Simulation summary

| crystal | symmetry | functional | result |
|---|---|---|---|
| Sc<sub>2</sub>FePtC | No. 123 | r2SCAN + SOC | local orbital moment on Pt for spin quantisation along the c axis 0.040 μ_B |
| Y<sub>2</sub>CoNi<sub>2</sub> | No. 71 | r2SCAN + SOC | Y orbital magnetic moment (spin quantization axis along a) -0.003 μ_B; Co orbital magnetic moment (spin quantization axis along a) 0.081 μ_B; Ni orbital magnetic moment (spin quantization axis along a) 0.022 μ_B; local orbital moment on Y for spin quantisation along the c axis -0.002 μ_B; local orbital moment on Co for spin quantisation along the c axis 0.074 μ_B; local orbital moment on Ni for spin quantisation along the c axis 0.031 μ_B |